Simulation summary

r2SCAN+rVV10 run on Mg2MoTe2Cl4 (space group P3m1, #156) finished: cell volume V (9 atoms) = 212.3 Å³
PET-OMat-S (machine-learned potential) run on Sn3C2Ge (space group Imm2, #44) finished: cell volume V = 241.8 Å³, number of formula units Z = 2
DFT-PBEsol run on HfNbC2 (space group P4/mmm, #123) finished: cell volume V = 46.27 Å³, number of atoms in the cell = 4, volume per atom = 11.57 Å³
DFT-PBEsol run on Cd3ZnSe3Te (space group Pm, #6) finished: cell volume V = 224.2 Å³, number of formula units Z = 1
rVV10 run on TiZrSe2Te2 (space group C2/m, #12) finished: cell volume V (12 atoms) = 326.2 Å³
r2SCAN+rVV10 run on NaLaO2 (space group I4_1/amd, #141) finished: cell volume V = 259.5 Å³, number of formula units Z = 4, volume per atom = 16.22 Å³
r2SCAN+rVV10 run on K4Ce3TiS8 (space group R-3m, #166) finished: cell volume V (hexagonal axes, 48 atoms) = 1261 Å³, volume per atom = 26.28 Å³
DFT-r2SCAN run on RuCo2PtAl4 (space group P4/mmm) finished: cell volume V (8 atoms) = 100.9 Å³, volume per atom = 12.61 Å³
DFT-r2SCAN run on Rb3Au2 (space group P4/mbm, #127) finished: cell volume V = 403.0 Å³, number of formula units Z = 2
r2SCAN+rVV10 run on RbLiSm2S4 (space group Cmcm, #63) finished: cell volume V = 793.6 Å³, number of formula units Z = 4
SevenNet-l3i5 (machine-learned potential) run on NaAgAsCl6 (space group C2) finished: cell volume V = 478.2 Å³, number of formula units Z = 2
DFT-PBEsol run on Mg6N2PSb (space group P4/mmm) finished: cell volume V = 153.2 Å³, number of formula units Z = 1
DFT-PBEsol run on Al5As4Sb (space group R-3m, #166) finished: cell volume V (hexagonal axes) = 574.0 Å³, number of atoms in the cell = 30
WC run on CuTi2Sb3 (space group P-4m2) finished: cell volume V = 115.1 Å³, number of atoms in the cell = 6, volume per atom = 19.19 Å³
DFT-r2SCAN run on Mn2Fe6C (space group Fm-3m) finished: cell volume V (Z = 4) = 394.6 Å³, volume per atom = 10.96 Å³
r2SCAN+rVV10 run on BaNiGe (space group Pnma, #62) finished: cell volume V = 296.6 Å³, number of atoms in the cell = 12